DFT results

Y2Ru3Ge5 (space group Ibam)
functional: DFT (r2SCAN)
total spin moment: 0.00 μB/formula unit

MgPd5 (space group P4/mmm)
functional: DFT (r2SCAN)
total spin moment: 0.00 μB/formula unit

tetragonal AlTaO$_4$ (space group No. 113)
functional: DFT (r2SCAN)
total spin moment: 0.00 μB/formula unit

orthorhombic ScRu$_3$Al$_2$ (space group No. 65)
functional: DFT (r2SCAN)
remark: the magnetic order is undecided
total spin moment: 0.46 μB/formula unit

CoO2 (space group Pnnm)
functional: r2SCAN+U
total spin moment: 1.00 μB/formula unit

Zr2CoRu (space group Fm-3m)
functional: DFT (r2SCAN)
total spin moment: 1.09 μB/formula unit

KCO2F (space group P-421m)
functional: DFT (r2SCAN)
total spin moment: 0.00 μB/formula unit

cubic Rb$_2$ReBr$_6$ (space group No. 225)
functional: DFT-PBEsol
remark: not the ground state
total spin moment: 3.00 μB/formula unit

trigonal W$_2$MnSe$_4$Te$_2$ (space group No. 156)
functional: optB88-vdW
remark: not the ground state
total spin moment: 1.49 μB/formula unit

cubic Ni$_{12}$In$_4$N$_3$ (space group No. 229)
functional: DFT (r2SCAN)
total spin moment: 0.00 μB/formula unit

monoclinic KNaGa$_2$Ti$_4$O$_{12}$ (space group No. 15)
functional: r2SCAN+rVV10
total spin moment: 0.00 μB/formula unit

CoCu3Al6 (space group P3m1)
functional: DFT (r2SCAN)
total spin moment: 0.00 μB/formula unit

orthorhombic Na$_2$CuBe$_3$P$_3$ (space group No. 63)
functional: r2SCAN+rVV10
total spin moment: 0.00 μB/formula unit

monoclinic Rb$_3$CrMn$_2$P$_3$ (space group No. 12)
functional: r2SCAN+rVV10
total spin moment: 0.00 μB/formula unit

tetragonal Fe$_2$Ru$_9$Cu (space group No. 123)
functional: PBEsol+SOC
remark: another spin order may be lower
total spin moment: 1.23 μB/formula unit

triclinic C$_{10}$H$_{15}$CuN$_3$O$_4$ (space group No. 2)
functional: r2SCAN+rVV10
total spin moment: 0.00 μB/formula unit